DFT results

CuLi₂AgS₂ (P6̄m2) by PBEsol -> unit cell volume (6 atoms) 93.69 Å³
HfCs₂O₃ (Cmcm) by HSE06 -> cell volume (Z = 4) 521.3 Å³
VNb₂B₆ (R3̄m) by PBEsol -> unit-cell volume (hexagonal axes) 234.5 Å³, number of atoms in the cell 27
strontium oxide (SrO) (P3m1) by r2SCAN -> cell volume 191.4 Å³, number of formula units Z 5
AlCu₂Ca₆ (Immm) by r2SCAN -> conventional cell volume 1055 Å³, number of formula units Z 4, volume per atom 29.31 Å³
Rb2AuP (Cmcm) by PBE -> unit cell volume (16 atoms) 523.2 Å³
AuMgBa (P4/nmm) by HSE06 -> unit cell volume (Z = 2) 192.8 Å³, volume per atom 32.13 Å³
Cu2ZrTe3 (C2/m) by MACE-MPA-0 (machine-learned potential) -> conventional cell volume (24 atoms) 619.0 Å³, volume per atom 25.79 Å³
ferroelectric lithium tantalate (R3c) by r2SCAN -> cell volume V (hexagonal axes, Z = 6) 315.3 Å³, volume per atom 10.51 Å³
CaMg5P4 (P-3m1) by MS1 -> volume of the conventional unit cell 206.2 Å³, number of atoms in the cell 10
Cd₂ZnBeS₄ (P4̄2m) by r2SCAN+D4 -> cell volume V (Z = 1) 164.2 Å³
Bi₄Se₃S₃ (P2/m) by PBE+D3(BJ) -> unit-cell volume 269.3 Å³, number of formula units Z 1